orthorhombic TiW$_2$Ru [Immm]
functional: SOGGA
volume of the conventional unit cell: 119.3 Å³
number of atoms in the cell: 8

BN [F-43m]
functional: PET-OMat-S (machine-learned potential)
volume of the conventional unit cell: 47.52 Å³
number of atoms in the cell: 8
volume per atom: 5.941 Å³